Computed values

HSE06+BSE gives NaMg2AlTe4 in I-42m (at 1.5 GPa) a refractive index at 589 nm including excitonic effects of 2.764. HSE06+BSE predicts that AgBaCoH6 in F-43m has a refractive index at 589 nm including excitonic effects of 2.252. As measured, Ca2SiO4 (larnite) has a refractive index of 1.715 (at 589 nm, single tabulated value). HSE06+BSE gives K2NiF4-type Ca2SiO4 in I4/mmm a refractive index at 589 nm including excitonic effects of 1.965. HSE06+BSE gives Ga2Sc2BN5 in Imm2, No. 44 a refractive index at 589 nm including excitonic effects of 2.537. G0W0+BSE gives Sr3Ga3Ge2SbO14 in P321, No. 150 (-1.5% (0001) biaxial strain) a refractive index at 589 nm including excitonic effects of 1.858. HSE06+BSE predicts that Mg3SSe2 in Immm, No. 71 (10 GPa) has a refractive index at 589 nm including excitonic effects of 2.637. HSE06+BSE gives CaHfGeO5 in C2/c a refractive index at 589 nm including excitonic effects of 1.975. HSE06+BSE gives AlBN2 in Pmn21 (at 16 GPa) a refractive index at 589 nm including excitonic effects of 2.204.